Simulation summary

Task: estimate the r2SCAN result for BiLu2O8Ta in C2, no. 5.
Answer: cell volume V 294.5 Å³, number of atoms in the cell 24 and volume per atom 12.27 Å³

Q: What does r2SCAN give for B1 MgO?
A: The cell volume is 74.33 Å³, the number of atoms in the cell is 8 and the volume per atom is 9.291 Å³.

Q: What does PBEsol give for GeHfIn4O14Si2 in Cm, no. 8?
A: The conventional cell volume (Z = 2) is 570.6 Å³.

Task: estimate the PBEsol result for Cd2MgTe3 in Imm2, no. 44.
Answer: conventional cell volume 407.2 Å³ and number of formula units Z 2

Q: What does rev-vdW-DF2 give for ordered SnS0.5SeTe0.5 in P3m1, no. 156?
A: The unit cell volume (6 atoms) is 164.5 Å³.

Q: What does PET-OMat-S (machine-learned potential) give for Al5GaAs2Sb4 in C2?
A: The conventional cell volume is 670.0 Å³ and the number of atoms in the cell is 24.

Task: estimate the r2SCAN result for GaReSi in P4/nmm, no. 129.
Answer: cell volume (6 atoms) 81.62 Å³

Task: estimate the r2SCAN result for pseudobrookite-type MgO5Ti2.
Answer: unit cell volume (32 atoms) 363.2 Å³

Q: What does PET-OMAD-S (machine-learned potential) give for SiS2 in P3221?
A: The unit-cell volume is 188.8 Å³ and the number of formula units Z is 3.

Task: estimate the r²SCAN+D3(BJ)-ATM result for CaI4Li2 in C2/m, no. 12.
Answer: conventional cell volume (14 atoms) 501.2 Å³

Task: estimate the r²SCAN+U result for ordered W0.875Mo0.125Si2O6 in C2, no. 5.
Answer: unit cell volume 1777 Å³, number of atoms in the cell 144 and volume per atom 12.34 Å³

Task: estimate the r2SCAN result for Ta2N in P-31m.
Answer: cell volume (9 atoms) 119.5 Å³ and volume per atom 13.28 Å³